Simulation summary

1. silicon doped with 5×10¹⁶ cm⁻³ bismuth and strained by −0.08%: VASP (PBEsol) binding energy Eb 47.6 meV, RMS radius 2.42 nm, freeze-out temperature 130 K
2. +0.35%-strained Si with Ga doping of 8 × 10¹⁵ cm⁻³: VASP (PBEsol) binding energy Eb 42.4 meV, RMS radius 2.56 nm, freeze-out temperature 105 K
3. InP doped with beryllium to a concentration of 1.5×10¹⁴ cm⁻³ at a strain of +0.6%: VASP (PBEsol) binding energy Eb 29.9 meV, RMS radius 3.32 nm, freeze-out temperature 49.2 K
4. GaAs doped with silicon to a concentration of 4×10¹⁴ cm⁻³ at a strain of +0.3%: VASP (r2SCAN) binding energy Eb 25.6 meV, RMS radius 3.83 nm, freeze-out temperature 49.5 K
5. Al-doped Si (4×10¹³ cm⁻³) under +0.6% strain: effective-mass theory with HSE06 parameters and dopant level binding energy Eb 39.9 meV